[DFT-PBEsol] LiLu2NbO6 in P21/c, -0.8% biaxial strain in the (010) plane: electron effective mass = 1.17 mₑ
[DFT-PBEsol] orthorhombic Na3Ba2CaSb2Bi in Amm2, No. 38: electron effective mass = 0.31 mₑ
[DFT-r2SCAN] Ra2Cu2O3 in C2/m: electron effective mass = 0.83 mₑ
[DFT-PBEsol] monoclinic Ga5N2P2As in C2, No. 5, C2 order (remark: doubtful: it relaxed to a cell whose proportions differ from the given one's by over 8%): electron effective mass = 0.07 mₑ